Simulation summary

GaFeMnAs (P2_1, No. 4); SevenNet-0 (machine-learned potential); volume of the conventional unit cell: 106.5 Å³; number of atoms in the cell: 8
Nb3WO8 (Cmmm); GGA-PBEsol; volume of the conventional unit cell (Z = 2): 275.8 Å³; volume per atom: 11.49 Å³
Zr4CoN5 (I4/m, No. 87); r²SCAN (remark: not the ground state); unit cell volume (Z = 2): 233.6 Å³
ZrNbF6 (I4/mmm); MACE-MPA-0 (machine-learned potential); unit cell volume: 307.1 Å³; number of atoms in the cell: 16
Mn (manganese) (Im-3m, No. 229); optB86b-vdW (remark: not the ground state); unit cell volume: 21.23 Å³; number of atoms in the cell: 2
C4H10N4S2 (P2_1/c, No. 14); r2SCAN+D3(BJ); unit cell volume (Z = 2): 386.3 Å³
WCl6 (R-3); HSE; unit-cell volume (hexagonal axes): 732.7 Å³; number of atoms in the cell: 21; volume per atom: 34.89 Å³
YInN2 (P4/nmm); PET-MAD-S 1.6 (machine-learned potential); volume of the conventional unit cell: 109.6 Å³; number of formula units Z: 2
InCuBaSi2 (I-4m2, No. 119); GGA-PBEsol; unit cell volume (Z = 2): 209.4 Å³
SrCa2WO6 (R3); r²SCAN; conventional cell volume (hexagonal axes): 426.6 Å³; number of atoms in the cell: 30
V2S5 (I4/mmm); GGA-PBE; unit cell volume (Z = 2): 409.8 Å³
ordered Ta1.5Nb1.5W (Imm2, No. 44); r²SCAN; volume of the conventional unit cell (16 atoms): 278.7 Å³; volume per atom: 17.42 Å³
Sr7Mg16InO24 (Fmm2); PBE0; volume of the conventional unit cell: 2342 Å³; number of atoms in the cell: 192; volume per atom: 12.20 Å³
Ag (R-3m); GGA-PBEsol; volume of the unit cell (hexagonal axes): 150.0 Å³; number of atoms in the cell: 9
rock salt radium selenide (Fm-3m, No. 225); r²SCAN; cell volume (Z = 4): 321.0 Å³
PtCsGe (Cmce, No. 64); r²SCAN; cell volume V (24 atoms): 789.4 Å³
ordered CdSe0.5Te0.5 (I-42d, No. 122); HSE; unit cell volume (16 atoms): 512.4 Å³
InPd (R-3m, No. 166); GGA-PBEsol; volume of the unit cell (hexagonal axes): 102.9 Å³; number of atoms in the cell: 6; volume per atom: 17.14 Å³
marcasite-type RuSb2 (Pnnm); r2SCANh; cell volume (6 atoms): 127.4 Å³
TaRh2Al (P4/mmm); BEEF-vdW; unit cell volume: 59.27 Å³; number of formula units Z: 1
Au6MnCo5O12 (C2/m, No. 12); HSE; volume of the conventional unit cell: 534.2 Å³; number of formula units Z: 2
OsBaGeO6 (P312, No. 149); r²SCAN; unit cell volume: 130.4 Å³; number of atoms in the cell: 9; volume per atom: 14.49 Å³
Si3GeSn2 (Imm2, No. 44); GGA-PBEsol; volume of the conventional unit cell: 298.9 Å³; number of formula units Z: 2
CrMn4Cu2Al5Si6 (P4mm); r²SCAN; unit cell volume (Z = 1): 216.7 Å³; volume per atom: 12.04 Å³